Simulation summary

Task: estimate the DFT-r2SCAN result for the (100) Na4SrC3N6 surface (Im-3m).
Answer: VBM depth below vacuum 3.48 eV

When SiO2 (amorphous) is measured, the surface ionisation energy is 9.4 eV.
Q: What does DFT-HSE06 give for a (110) slab of SiO2 (silicon(IV) oxide) (Cc) (terminated by O over SiO, from the bulk band edges)?
A: The VBM depth below vacuum is 11.99 eV.

Task: estimate the DFT-HSE06 result for a (001) slab of IrF4 (iridium(IV) fluoride) (Fdd2) (terminated by IrF2 over 2 F, from the bulk band edges).
Answer: VBM depth below vacuum 7.29 eV

Q: What does r2SCAN+rVV10 give for the (101) surface of MgHgCd2Se4 (I-42m) (ending in half a plane of Hg over Se, from the bulk band edges)?
A: The VBM depth below vacuum is 6.36 eV.

Q: What does r2SCAN+rVV10 give for the (010) HgNdCsTe3 surface (Cmcm) (remark: 4f levels left out)?
A: The VBM depth below vacuum is 3.13 eV.

Q: What does DFT-r2SCAN give for the (110) surface of tolovkite (IrSbS) (P213) (ending in S over Ir, from the bulk band edges)?
A: The VBM depth below vacuum is 5.44 eV.

Q: What does DFT-r2SCAN give for the (100) MoCu2O5 surface (C2/m) (terminated by 2 O over Cu, from the bulk band edges)?
A: The VBM depth below vacuum is 6.19 eV.

Task: estimate the DFT-HSE06 result for the (010) surface of AgGaS2 (Pna21) (ending in S over AgGa, from the bulk band edges).
Answer: VBM depth below vacuum 6.62 eV

Q: What does DFT-HSE06 give for the (010) Mn2Sr2O5 surface (Pbam) (terminated by O over Sr, from the bulk band edges)?
A: The VBM depth below vacuum is 5.91 eV.

Task: estimate the DFT-HSE06 result for the (11-2) TiGaLaO5 surface (C2/c) (terminated by O over O and O, from the bulk band edges).
Answer: VBM depth below vacuum 7.25 eV

Task: estimate the r2SCAN+rVV10 result for the (001) ordered IrAsTe0.5Se0.5 surface (P21).
Answer: VBM depth below vacuum 5.22 eV

Q: What does DFT-HSE06 give for the (100) surface of RhAsO4 (I41md) (ending in O over RhAsO2, from the bulk band edges)?
A: The VBM depth below vacuum is 7.57 eV.